Calculated properties

Crystal  Symmetry  System  Theory  Remark  a-axis κph within one 100 nm crystallite [W m⁻¹ K⁻¹]  Grain-interior phonon thermal conductivity parallel to b at 100 nm grain size [W m⁻¹ K⁻¹]  c-axis κph within one 100 nm crystallite [W m⁻¹ K⁻¹]
monoclinic MnGaTeO6  C2/c  600 K  r2SCAN+U  -  4.2  3.2  2.7
wurtzite BeTe  P63mc  at 600 K  DFT-r2SCAN  -  16  16  15
trigonal Mg2Ga2Se5  P-3m1  300 K  r2SCAN+rVV10  -  5.1  5.1  0.53
monoclinic Cr3MoSe8  Pm  600 K  r2SCAN+rVV10  metallic, and in good metals electrons carry most of the heat; the lattice part leaves out scattering by electrons, so may be too high  9.0  11  0.57
orthorhombic BaMgSn  Pnma  600 K  DFT-r2SCAN  -  0.92  1.1  0.76
trigonal ZnGeF6  P-31c  300 K  DFT-r2SCAN  -  3.2  3.2  4.7
monoclinic BaB2S4  P2_1/c  300 K  DFT-r2SCAN  -  1.1  1.8  2.2
tetragonal NiAl2O4  P4_122  300 K  r2SCAN+U  -  12  12  13
monoclinic Ca2InSbO6  P2_1/c  300 K  DFT-r2SCAN  -  3.6  3.5  3.7
monoclinic PdSe2  P2_1/c  600 K  r2SCAN+rVV10  -  1.3  4.0  6.0
orthorhombic CaZn2WN4  Pmn2_1  300 K  DFT-r2SCAN  -  6.4  4.1  5.7
trigonal Ba3Si6O9N4  P3  300 K  DFT-r2SCAN  -  2.7  2.7  1.6
Cd4OS3  Pmn21  at 300 K  DFT-r2SCAN  -  2.9  2.6  3.2
HP-(VO)2P2O7  -  600 K  r2SCAN+U  -  3.2  3.0  2.8
orthorhombic RbMn2Cl5  Cmcm  300 K  r2SCAN+U+rVV10  -  0.92  0.78  0.87
tetragonal ThOS  P4/nmm  600 K  DFT-r2SCAN  -  4.2  4.2  2.1
ZnMnGa4Se8  C2  at 300 K  r2SCAN+rVV10  -  3.0  3.9  2.8
Li3LaTe3  R-3  at 300 K  r2SCAN+rVV10  -  1.5  1.5  1.8
monoclinic Li5NbO5  C2/c  300 K  DFT-r2SCAN  -  3.2  3.0  2.9
monoclinic ScTaO4  P2_1/c  600 K  DFT-r2SCAN  -  3.0  3.5  4.6
Cs2Pt3S4  Fmmm  at 300 K  r2SCAN+rVV10  -  4.1  3.6  0.43
monoclinic BaMn(AsO4)2  C2/m  600 K  r2SCAN+U  -  1.2  2.0  0.86
Na4PbGe2S6  C2  at 300 K  DFT-r2SCAN  -  0.76  0.69  0.89
triclinic Sr3LaMn2W2O12  P1  600 K  r2SCAN+U  -  1.5  1.4  1.6